Calculated properties

compound  symmetry  functional  result
LBO (lithium triborate)  -  r2SCAN  mean Bader charge on lithium atoms 0.91 e; mean Bader charge on boron atoms 2.44 e; mean Bader charge on oxygen atoms -1.64 e
monoclinic LiPa₂Rb₃S₆  C2/m  r²SCAN+rVV10  mean Bader charge on rubidium atoms 0.80 e; mean Bader charge on lithium atoms 0.92 e; mean Bader charge on protactinium atoms 2.24 e; mean Bader charge on sulfur atoms -1.30 e
Sc4Pt5Al  P4/mmm  r2SCAN  mean Bader charge on scandium atoms 1.69 e; mean Bader charge on platinum atoms -1.74 e; mean Bader charge on aluminum atoms 1.96 e
RbCu2TaTe4  Ama2  r²SCAN+rVV10  mean Bader charge on rubidium atoms 0.83 e; mean Bader charge on copper atoms 0.13 e; mean Bader charge on tantalum atoms 1.40 e; mean Bader charge on tellurium atoms -0.62 e
Cs2Np2S5  Cmce  r²SCAN+rVV10  mean Bader charge on cesium atoms 0.79 e; mean Bader charge on neptunium atoms 2.02 e; mean Bader charge on sulfur atoms -1.12 e
triclinic K₂Co(SeO₄)₂·2H₂O  P1̄  r²SCAN+U  mean Bader charge on potassium atoms 0.89 e; mean Bader charge on cobalt atoms 1.49 e; mean Bader charge on hydrogen atoms 0.63 e; mean Bader charge on selenium atoms 2.95 e; mean Bader charge on oxygen atoms -1.17 e
triclinic C₈H₁₂BClN₄Se₂Zn  P1̄  r²SCAN+rVV10  mean Bader charge on zinc atoms 0.95 e; mean Bader charge on boron atoms 2.07 e; mean Bader charge on carbon atoms 0.49 e; mean Bader charge on nitrogen atoms -1.41 e; mean Bader charge on hydrogen atoms -0.02 e; mean Bader charge on selenium atoms -0.16 e
BaSrZn2O2Te2  P3m1  r2SCAN  mean Bader charge on barium atoms 1.50 e; mean Bader charge on strontium atoms 1.58 e; mean Bader charge on zinc atoms 0.78 e; mean Bader charge on oxygen atoms -1.40 e; mean Bader charge on tellurium atoms -0.92 e
orthorhombic B₃TaW  Cmcm  r2SCAN  mean Bader charge on tantalum atoms 1.57 e; mean Bader charge on tungsten atoms 0.81 e; mean Bader charge on boron atoms -0.79 e
monoclinic C₁₆H₁₀N₄O₅  C2/c  r²SCAN+rVV10  mean Bader charge on carbon atoms 0.40 e; mean Bader charge on hydrogen atoms 0.30 e; mean Bader charge on oxygen atoms -1.23 e; mean Bader charge on nitrogen atoms -0.83 e
six-layer hexagonal barium ruthenate  -  r2SCAN  mean Bader charge on barium atoms 1.61 e; mean Bader charge on ruthenium atoms 1.79 e; mean Bader charge on oxygen atoms -1.13 e
monoclinic Ag₄Ba₃Pt₂  C2/m  r2SCAN  mean Bader charge on barium atoms 1.32 e; mean Bader charge on platinum atoms -1.14 e; mean Bader charge on silver atoms -0.42 e
monoclinic C₆CoCs₂N₆Rb  P2₁/c  r2SCAN  mean Bader charge on cesium atoms 0.91 e; mean Bader charge on rubidium atoms 0.90 e; mean Bader charge on cobalt atoms 1.01 e; mean Bader charge on carbon atoms 0.86 e; mean Bader charge on nitrogen atoms -1.48 e
rhombohedral Al₄Rh₃  R3̄m  r2SCAN  mean Bader charge on rhodium atoms -2.57 e; mean Bader charge on aluminum atoms 1.93 e
hexagonal CaCu₂Ga₃  P6/mmm  r2SCAN  mean Bader charge on calcium atoms 1.37 e; mean Bader charge on copper atoms -0.34 e; mean Bader charge on gallium atoms -0.23 e
trigonal Ag₇Au₃Zn  P3m1  r2SCAN  mean Bader charge on silver atoms 0.04 e; mean Bader charge on gold atoms -0.25 e; mean Bader charge on zinc atoms 0.45 e
cubic BaCsF₆Rh  F4̄3m  r2SCAN  mean Bader charge on cesium atoms 0.92 e; mean Bader charge on barium atoms 1.78 e; mean Bader charge on rhodium atoms 1.59 e; mean Bader charge on fluorine atoms -0.71 e
monoclinic Ge₁₄NiSi₁₇  Pm  r2SCAN  mean Bader charge on nickel atoms -0.51 e; mean Bader charge on germanium atoms -0.19 e; mean Bader charge on silicon atoms 0.19 e
orthorhombic B₂NdRu₂  Fddd  r2SCAN  mean Bader charge on neodymium atoms 1.64 e; mean Bader charge on ruthenium atoms -0.46 e; mean Bader charge on boron atoms -0.36 e
ScZrRuCu  F-43m  r2SCAN  mean Bader charge on scandium atoms 1.52 e; mean Bader charge on zirconium atoms 1.44 e; mean Bader charge on ruthenium atoms -1.99 e; mean Bader charge on copper atoms -0.97 e
cubic Cu₃Rh  Pm3̄m  r2SCAN  mean Bader charge on rhodium atoms -0.38 e; mean Bader charge on copper atoms 0.13 e
Ti2VRh5  Pbam  r2SCAN  mean Bader charge on titanium atoms 1.54 e; mean Bader charge on vanadium atoms 1.23 e; mean Bader charge on rhodium atoms -0.86 e
cubic Br₆Fr₂Os  Fm3̄m  r²SCAN+rVV10  mean Bader charge on francium atoms 0.86 e; mean Bader charge on osmium atoms 1.15 e; mean Bader charge on bromine atoms -0.48 e
K3CmF8  I4/mmm  r2SCAN  mean Bader charge on potassium atoms 0.91 e; mean net atomic charge of curium from Bader analysis 2.77 e; mean Bader charge on fluorine atoms -0.69 e